DFT results

According to DFT (PBEsol), Ti2SiN (P63/mmc) has a softest optical mode frequency at q = 0 (negative if unstable) of 124.5 1/cm, a phonon-induced electrical resistivity parallel to the basal plane at room temperature of 8.785 μΩ cm, a 300 K lattice-scattering resistivity along c of 41.05 μΩ cm, a λep of 0.273 and an electronic MFP λe (T = 300 K) of 11.35 nm. At the PET-MAD-S 1.6 (machine-learned potential) level, SnS2 (Pnnm) shows a softest optical mode frequency at q = 0 (negative if unstable) of -125.9 1/cm.